- BaAg3Cd2 (P6/mmm): r2SCAN volume-normalized absorption cross section of a small nanosphere in water (400–700 nm) 31 μm²/μm³, volume-normalized absorption cross section of a small nanosphere in water (700–1350 nm) 3.1 μm²/μm³
- Cs3Ba2PuO6 (C2/m): r2SCAN Pu spin moment magnitude (with SOC) 2.60 μB